Calculated properties

Q: What does r²SCAN give for NbRu₆Al₅ intermetallic (space group Immm, no. 71)?
A: The energy above hull is 0.0 meV/atom, the cohesive energy is 5.91 eV/atom, the states at Fermi level is 0.65 per eV per atom, the unenhanced Sommerfeld coefficient is 18.4 mJ/(mol K²) and the density is 8.43 g/cm³.